At the PET-MAD-S 1.6+D3(BJ) (machine-learned potential) level, a nanosheet of Sb$_{6}$SSe$_{4}$Te$_{4}$ (Cm) (1 layer thick) shows a cleavage energy of 0.35 J/m2.
At the PBE+D3(BJ) level, a sheet of HfTaSn2S8 (P2/m) (2 layers) shows a cleavage energy of 0.38 J/m2.
According to PBE+D3(BJ), a nanosheet of CaPb$_{3}$I$_{8}$ (P$\bar{3}$m1) (2 layers thick) has a cleavage energy of 0.20 J/m2.
According to PET-MAD-S 1.6+D3(BJ) (machine-learned potential), a nanosheet of HfPtSe$_{4}$ (C2/m) (2 layers thick) has a cleavage energy of 0.37 J/m2.
According to PBE+D3(BJ), a sheet of In3GaTe2Se2 (Cm) (2 layers) has a cleavage energy of 0.29 J/m2.
At the PET-OMAD-S+D3(BJ) (machine-learned potential) level, a nanosheet of Sn$_{3}$S$_{4}$Se$_{2}$ (Cm) (2 layers thick) shows a cleavage energy of 0.56 J/m2.
At the rev-vdW-DF2 level, a nanosheet of orthorhombic GeSe (1 layer thick) (remark: doubtful) shows a cleavage energy of 0.46 J/m2.
At the vdW-DF-C09 level, a nanosheet of NiSb$_{2}$Te$_{4}$ (R$\bar{3}$m) (1 layer thick) shows a cleavage energy of 0.56 J/m2.
According to rVV10, a nanosheet of WMoTe$_{4}$ (Pmmn) (2 layers thick) has a cleavage energy of 0.47 J/m2.
At the PBE+D3 level, a nanosheet of Ga$_{2}$SeS (P$\bar{3}$m1) (2 layers thick) shows a cleavage energy of 0.29 J/m2.
At the PBE+D3(BJ) level, a nanosheet of MoReS$_{2}$Se$_{2}$ (Cm) (2 layers thick) shows a cleavage energy of 0.59 J/m2.
At the PET-OMAD-S+D3(BJ) (machine-learned potential) level, a sheet of WMoS2Se2 (Cm) (1 layer) shows a cleavage energy of 0.88 J/m2.